Computed values

Compound & Space group & Case & Functional & Result \\
\hline
Ti$_{2}$MnIn & P4/mmm & (110) slab, 4.3-Å-thick slab & DFT (PBEsol) & density of states within about 0.2 eV of the Fermi level 1.000 states/eV per atom \\
sodium ozonide & Imm2 & (010) slab, 10.8-Å-thick slab & DFT (PBEsol) & density of states within about 0.2 eV of the Fermi level 0.368 states/eV per atom \\
Ti$_{4}$VC$_{4}$ & I4/m & - & optB88-vdW+SOC & density of states within about 0.2 eV of the Fermi level 0.571 states/eV per atom \\
MoW$_{2}$Se$_{3}$Te$_{3}$ & P3m1 & - & hybrid DFT (HSE06) & density of states within about 0.2 eV of the Fermi level 0.223 states/eV per atom \\
Cu$_{2}$P & Fm-3m & - & DFT (LDA) & density of states within about 0.2 eV of the Fermi level 0.369 states/eV per atom; mean Fermi velocity 8.145 10⁵ m/s; shear modulus (Hill average) 52.49 GPa; Young's modulus (Hill average) 141.1 GPa; elastic constant C11 203.7 GPa; elastic constant C12 124.8 GPa \\
ZrPtPd$_{2}$ & Cmcm & - & DFT (PBEsol) & density of states within about 0.2 eV of the Fermi level 0.274 states/eV per atom; shear modulus (Hill average) 85.73 GPa; Young's modulus (Hill average) 226.7 GPa; Poisson's ratio (Hill average) 0.322; longitudinal speed of sound in a polycrystal 4.985 km/s; transverse speed of sound in a polycrystal 2.554 km/s \\
NbZr$_{2}$N & Immm & - & rMS-RPBEl & density of states within about 0.2 eV of the Fermi level 0.679 states/eV per atom; mean Fermi velocity 2.667 10⁵ m/s \\
Au$_{2}$AgIn$_{2}$Sn & R3m & - & DFT (LDA) & density of states within about 0.2 eV of the Fermi level 0.363 states/eV per atom \\
Ti$_{2}$VNi & P4/mmm & - & r2SCAN+rVV10 & density of states within about 0.2 eV of the Fermi level 1.074 states/eV per atom; mean Fermi velocity 3.183 10⁵ m/s \\
Zr$_{3}$AlN & Cmcm & under biaxial strain of +1.6% in the (010) plane & DFT (PBEsol) & density of states within about 0.2 eV of the Fermi level 0.607 states/eV per atom; energy relative to the unstrained cell 7.011 meV/atom; mean in-plane stress, positive in tension 4.249 GPa \\
Ir$_{3}$Ni$_{3}$Cd$_{2}$ & Pmmm & - & r2SCAN+rVV10 & density of states within about 0.2 eV of the Fermi level 1.078 states/eV per atom; spin polarisation near the Fermi level -16.41 %; largest spin moment on one atom 0.603 μB \\
Sc$_{3}$Pd$_{2}$Au & P4/mmm & keeping the Sc$_{3}$Pd$_{2}$Cu lattice & hybrid DFT (HSE06) & density of states within about 0.2 eV of the Fermi level 0.485 states/eV per atom \\